Calculated properties

Within DFT-r2SCAN, Hf2Zr2CN3 in Pmmm is found to have a conventional cell volume (8 atoms) of 96.20 Å³. Within DFT-HSE06, Nb₂CoRh₅ in I4/mmm, No. 139 is found to have a conventional cell volume of 221.3 Å³ and a number of formula units Z of 2. Within GAM, SrV₁₀O₁₅ in Cmce, No. 64 (remark: doubtful: the cell isn't fully relaxed) is found to have a conventional cell volume of 1135 Å³ and a number of atoms in the cell of 104. Within DFT-r2SCAN, Cs2SnO3 in Cmcm is found to have a conventional cell volume (24 atoms) of 512.9 Å³. Within r2SCAN+rVV10, C₆H₁₅N₃O₇ in P2₁, No. 4 is found to have a conventional cell volume (62 atoms) of 513.4 Å³. Within DFT-r2SCAN, NiCo2Ge2 in P4/mbm is found to have a conventional cell volume of 119.3 Å³, a number of atoms in the cell of 10 and a volume per atom of 11.93 Å³. PbMg₇Sb₈F₄₀ in P1, No. 1 was studied in DFT-r2SCAN, where its conventional cell volume equals 796.3 Å³ and its number of formula units Z equals 1. Within DFT-r2SCAN, Sc6As5Te in C2/m is found to have a conventional cell volume of 510.7 Å³ and a number of formula units Z of 2. Within PBE+D3, CoP₃ skutterudite is found to have a conventional cell volume (32 atoms) of 445.8 Å³. TaN₂ in Pcca, No. 54 was studied in DFT-r2SCAN, where its conventional cell volume (12 atoms) equals 118.9 Å³. NaLaO₂ in R3̄m, No. 166 was studied in DFT-PBE, where its conventional cell volume (hexagonal axes) equals 200.0 Å³, its number of atoms in the cell equals 12 and its volume per atom equals 16.67 Å³. Within DFT-r2SCAN, InCmS₃ in Pmc2₁, No. 26 is found to have a conventional cell volume of 233.6 Å³, a number of atoms in the cell of 10 and a volume per atom of 23.36 Å³.